Computed values

Formula & Space group & Method & Result \\
\hline
F6 Na1 V2 & P-31m, no. 162 & r²SCAN+rVV10 & volume of the unit cell 112.7 Å³; number of atoms in the cell 9; volume per atom 12.52 Å³ \\
Cu1 Fe2 Ge1 & P4/mmm, no. 123 & r2SCAN meta-GGA & unit-cell volume 49.32 Å³; number of formula units Z 1 \\
ordered ZnSe0.75S0.25 & P-43m, no. 215 & PBEsol+D3(BJ) & volume of the unit cell 166.6 Å³; number of atoms in the cell 8; volume per atom 20.83 Å³ \\
Cd5 Hg1 S8 Zn2 & P3m1, no. 156 & r2SCAN meta-GGA & cell volume 383.7 Å³; number of formula units Z 1; volume per atom 23.98 Å³ \\
Ag2 Al1 Pd2 & I4/mmm, no. 139 & r²SCAN+SOC & volume of the unit cell 155.0 Å³; number of atoms in the cell 10 \\
B2 nickel monoaluminide & - & r²SCAN+rVV10 & volume of the conventional unit cell (Z = 1) 23.29 Å³; volume per atom 11.65 Å³ \\
As4 O7 & P-1, no. 2 & DFT (PBEsol) & unit-cell volume 285.8 Å³; number of atoms in the cell 22; volume per atom 12.99 Å³ \\
Cu2GaAlTe4 & I-4 & DFT (PBE) & volume of the conventional unit cell 451.5 Å³; number of atoms in the cell 16 \\
B3 Lu2 Tl1 & P-3m1, no. 164 & r²SCAN+rVV10 & unit cell volume (Z = 2) 173.6 Å³ \\
As1 S16 Se16 Si15 & P1, no. 1 & vdW-DF3-opt2 & volume of the conventional unit cell 2357 Å³; number of atoms in the cell 96 \\
Fe1 Hg1 N1 Ni2 & P4/mmm, no. 123 & DFT (PBEsol) & cell volume V (Z = 1) 56.21 Å³ \\
Au3 Pt3 Zr2 & R32, no. 155 & r2SCAN meta-GGA & conventional cell volume (hexagonal axes) 424.1 Å³; number of atoms in the cell 24 \\
calcite calcium carbonate & - & SevenNet-0 (machine-learned potential) & volume of the conventional unit cell (hexagonal axes) 380.7 Å³; number of formula units Z 6 \\